{"formula": "CuCo3TaTi", "sg": "R3m, no. 160", "case": "Hf at the Ti position (HfTi), 1/4 substitution", "xc": "r2SCAN+rVV10", "DOS within ~0.4 eV of E_F [states/eV per atom]": 1.198}